First-principles data

We ran r2SCAN on FeNi6Sb (P4/mmm, tetragonal) and found that its field gradient Vzz (Fe) is 0.39 ×10²¹ V/m², its field gradient's asymmetry (Fe) is 0.00, its field gradient Vzz (Sb) is 5.74 ×10²¹ V/m², its field gradient's asymmetry (Sb) is 0.00, its quadrupole coupling size (Sb) is 75.3 MHz and its highest NQR line (Sb) is 22.6 MHz.
When Ra2ZnP2 (Ibam) is calculated with r²SCAN+rVV10, the field gradient Vzz (P) is -3.18 ×10²¹ V/m² and the field gradient's asymmetry (P) is 0.19.
When Ag3PbBr2F6 (C2/m, monoclinic) is calculated with r2SCAN, the field gradient Vzz (Pb) is 11.6 ×10²¹ V/m², the field gradient's asymmetry (Pb) is 0.41, the field gradient Vzz (Br) is 26.2 ×10²¹ V/m², the field gradient's asymmetry (Br) is 0.53, the quadrupole coupling size (Br) is 196 MHz and the highest NQR line (Br) is 102 MHz.
When Cs2ZnSn (Cmcm) is calculated with r2SCAN, the field gradient Vzz (Cs) is -3.21 ×10²¹ V/m², the field gradient's asymmetry (Cs) is 0.03, the quadrupole coupling size (Cs) is 0.266 MHz, the highest NQR line (Cs) is 0.057 MHz, the field gradient Vzz (Zn) is -13.0 ×10²¹ V/m² and the field gradient's asymmetry (Zn) is 0.37.
We ran r²SCAN+U+rVV10 on C6H10CoN2O8 (C2/c, monoclinic) and found that its field gradient Vzz (N) is -7.94 ×10²¹ V/m², its field gradient's asymmetry (N) is 0.38, its quadrupole coupling size (N) is 3.93 MHz, its highest NQR line (N) is 3.31 MHz, its field gradient Vzz (Co) is -14.9 ×10²¹ V/m² and its field gradient's asymmetry (Co) is 0.21.
When Y5Si2Sb2 (Cmce, orthorhombic) is calculated with r²SCAN+rVV10, the field gradient Vzz (Si) is 2.73 ×10²¹ V/m², the field gradient's asymmetry (Si) is 0.10, the field gradient Vzz (Sb) is -3.12 ×10²¹ V/m², the field gradient's asymmetry (Sb) is 0.85, the quadrupole coupling size (Sb) is 41.0 MHz and the highest NQR line (Sb) is 11.1 MHz.
When Ti4VGa5 (P4/mmm) is calculated with r2SCAN, the field gradient Vzz (V) is 0.02 ×10²¹ V/m².
When BaAlGe (P-6m2, hexagonal) is calculated with r2SCAN, the field gradient Vzz (Ba) is -0.34 ×10²¹ V/m², the field gradient's asymmetry (Ba) is 0.00, the quadrupole coupling size (Ba) is 1.92 MHz, the highest NQR line (Ba) is 0.959 MHz, the field gradient Vzz (Al) is -0.10 ×10²¹ V/m² and the field gradient's asymmetry (Al) is 0.00.